Calculated properties

r²SCAN+rVV10 gives the tetragonal SrPb₃OSe₃ (100) surface (P4/mmm) (remark: perhaps lowered by a distortion) a surface energy per unit area of 0.19 J/m2.
r²SCAN predicts that the monoclinic Ba(N₃)Cl (011) surface (P2₁/m) has a surface energy per unit area of 0.30 J/m2.
PET-MAD-S 1.6 (machine-learned potential) predicts that the rhombohedral Hf₂GaC (11-20) surface (R-3m) (4.9 Å film) has a surface energy per unit area of 2.45 J/m2.
r²SCAN gives the orthorhombic TiP₂ (011) surface (Pnma) a surface energy per unit area of 1.20 J/m2.
PET-OMat-S+D3(BJ) (machine-learned potential) gives the monoclinic SrCuBiSe₃ (010) surface (P2₁/m) (6.1 Å film) a surface energy per unit area of 0.79 J/m2.
r²SCAN predicts that the (301) surface of Zr2AlSi2 (P4/mbm) has a surface energy per unit area of 1.43 J/m2.
PBEsol gives the (110) surface of MgPtPdAl (F-43m) (13.1 Å film) a surface energy per unit area of 1.31 J/m2.
r²SCAN+rVV10 gives the monoclinic CoNbTe₂ (100) surface (P2₁/c) a surface energy per unit area of 0.21 J/m2.